{"formula": "CdZnInOF5", "sg": "Cmm2", "xc": "G0W0 from r2SCAN", "electron energy at the onset of rapid impact ionization from G0W0 [eV]": 13.7, "G0W0 onset energy for rapid impact ionization by hot holes [eV]": 12.0, "G0W0 electron lifetime at 15 eV above the CBM [fs]": 6.25, "calculated G₀W₀ bandgap Eg entering the impact ionisation rates [eV]": 4.23}